AgAsKRb (P2₁/m, monoclinic) by PET-OMat-S (machine-learned potential) → volume of the conventional unit cell 263.5 Å³, number of atoms in the cell 8
Cd₄SSe₃ (Pmn2₁, orthorhombic) by HSEsol → unit-cell volume 433.0 Å³, number of formula units Z 2
Cl₆MgRbSb (P312, trigonal) by PET-OMAD-S+D3(BJ) (machine-learned potential) → unit-cell volume (9 atoms) 262.2 Å³
InRu₂Y₃ (P4/mmm, tetragonal) by DFT (r2SCAN) → unit cell volume 131.6 Å³, number of formula units Z 1, volume per atom 21.93 Å³
Br₂FW (Cmcm, orthorhombic) by r2SCAN+U+rVV10 → unit cell volume (16 atoms) 409.0 Å³, volume per atom 25.56 Å³
MgZnSiO4 (P2/m) by SevenNet-0+D3(BJ) (machine-learned potential) → cell volume (14 atoms) 126.1 Å³
paramontroseite VO2 (Pnma) by DFT (r2SCAN) → unit cell volume 126.5 Å³, number of formula units Z 4
alpha-PdTi by HSEsol → conventional cell volume 60.28 Å³, number of formula units Z 2